{"formula": "monoclinic Sr2CrNbO6 (strontium chromium niobium oxide)", "sg": "C2/m", "xc": "r2SCAN+U shifted to the HSE06 gap", "n (λ = 589 nm, E nearly ⊥ bc)": 2.22, "refractive index at 589 nm for light polarized at 27° to b": 2.22, "index of refraction at 589 nm for light polarized 26° from the c-axis": 2.24}